r2SCAN+U predicts that NiGa₂SnO₆ (R3) has a field gradient Vzz (Ni) of 0.00 ×10²¹ V/m², a field gradient Vzz (Sn) of 3.88 ×10²¹ V/m² and a field gradient's asymmetry (Sn) of 0.00.
HSE06+SOC predicts that holes in CsAgCl2 (Cmcm) has a Seebeck coefficient at 600 K (doping 1e+18 per cm³) of 732 μV/K, a Seebeck coefficient at 600 K (doping 1e+19 per cm³) of 534 μV/K, a Seebeck coefficient at 600 K (doping 1e+20 per cm³) of 335 μV/K and a Seebeck coefficient at 600 K (doping 1e+21 per cm³) of 140 μV/K.
r2SCAN meta-GGA predicts that BaAgNiAl5 (C2/m) has a formation energy of -0.34 eV per atom.
r2SCAN meta-GGA gives YAgCuIn (F-43m) a volume of 19.6 Å³ per atom.